Y5ScSe3S3 (Cm) by AM05 (remark: doubtful: it includes the strain energy of another functional's geometry) -> energy of mixing ΔE_mix (reference states: Sc2SeS and Y2SeS, both in space group R3m) 15.80 meV per atom